Q: What does DFT-r2SCAN give for SmCrO3 (samarium chromite) (Pnma, no. 62) (bands: r2scan)?
A: The bandwidth W of the frontier d states is 1.69 eV, the dominant hopping parameter t for the frontier d bands is 0.194 eV and the energy spread of the frontier d-orbital levels is 0.05 eV.